{"compound": "orthorhombic Cs2KNaOI2", "space_group": "Immm, orthorhombic", "method": "DFT-PBEsol", "orientationally averaged electronic relative permittivity ε_r,∞": 3.282, "directionally averaged long-wavelength refractive index": 1.812}